Calculated properties

BiBr2F in #71
functional: vdW-DF-cx
unit cell volume: 241.3 Å³
number of atoms in the cell: 8

Gd2Si2O7 in C2/m
functional: GGA-PBEsol
unit cell volume: 293.6 Å³
number of atoms in the cell: 22